DFT results

## BiLiS2 in I41/amd
DFT (r2SCAN) results
unit cell volume (16 atoms): 345.4 Å³

## AgGeSeS2 in C2/m
rVV10 results
unit cell volume: 476.0 Å³
number of atoms in the cell: 20

## Co4TiMg3Ge4 in Pm
DFT (r2SCAN) results
unit cell volume (Z = 1): 173.6 Å³

## Mg3NCl2I in Pm
DFT (LDA) results
unit cell volume: 159.1 Å³
number of formula units Z: 1
volume per atom: 22.72 Å³

## MgGeSe2 in P-6m2
rVV10 results
unit cell volume: 239.7 Å³
number of formula units Z: 2

## Cu3Co3La3Ca2Li in C2
r2SCAN+rVV10 results
unit cell volume (24 atoms): 509.3 Å³

## Fe5Ge in P4/mmm
MS1 results
unit cell volume: 70.91 Å³
number of atoms in the cell: 6

## K2SnHfTeSe3 in Pm
DFT (r2SCAN) results
unit cell volume: 239.7 Å³
number of atoms in the cell: 8

## ferroelectric orthorhombic zirconium dioxide
DFT (r2SCAN) results
unit cell volume (Z = 4): 136.7 Å³

## CoMnB2 in Pmc21
DFT (r2SCAN) results
unit cell volume (Z = 2): 64.20 Å³
volume per atom: 8.025 Å³

## Sc2SbAsS6 in Pm
DFT (LDA) results
unit cell volume: 209.4 Å³
number of formula units Z: 1

## TaPt6Si4 in P-6m2
hybrid DFT (HSE06) results
unit cell volume (Z = 1): 164.2 Å³
volume per atom: 14.93 Å³

## NbHfSr2O6 in P4/mmm
DFT (PBEsol) results
unit cell volume: 134.3 Å³
number of formula units Z: 1

## TiSbO5C in Cm
r2SCAN+U+rVV10 results
unit cell volume: 1028 Å³
number of atoms in the cell: 64

## Rb4F2BrCl in P4/m
DFT (PBE) results
unit cell volume: 245.5 Å³
number of atoms in the cell: 8

## Fr2LiGaAs2 in Ibam
r2SCAN+rVV10 results
unit cell volume: 719.5 Å³
number of formula units Z: 4
volume per atom: 29.98 Å³

## HfTlSe2 in R-3m
r2SCAN+rVV10 results
unit cell volume (hexagonal axes): 312.0 Å³
number of atoms in the cell: 12
volume per atom: 26.00 Å³

## InY5Se4 in I4/m
r2SCAN+D3(BJ)-ATM results
unit cell volume (Z = 2): 498.8 Å³
volume per atom: 24.94 Å³

## TaHf2Se4Te2 in P3m1
HSE06+D3(BJ) results
unit cell volume: 214.5 Å³
number of atoms in the cell: 9

## AgCu3Cs4Po4 in I-42m
r2SCAN+D3(BJ)-ATM results
unit cell volume: 834.9 Å³
number of atoms in the cell: 24
volume per atom: 34.79 Å³

## nickel
DFT (PBEsol) results
unit cell volume (4 atoms): 41.49 Å³

## AgSCO3F3 in R-3
HSE06+D3(BJ) results
unit cell volume (hexagonal axes): 801.2 Å³
number of formula units Z: 6

## Bi3La6PSe2 in C2/m
BEEF-vdW results
unit cell volume (24 atoms): 789.0 Å³

## shandite-type In2Ni3S2
DFT (r2SCAN) results
unit cell volume (hexagonal axes, 21 atoms): 337.5 Å³
volume per atom: 16.07 Å³